CsAgGa₂Br₈ (space group P3̄, trigonal) by r2SCAN+rVV10 shifted to the HSE06 gap → n∞ 1.88, electronic contribution to the dielectric constant 3.55, refractive index at a wavelength of 589 nm 1.93, zero-frequency electronic birefringence Δn(0) 0.013, optical birefringence at 589 nm 0.014, Vd 27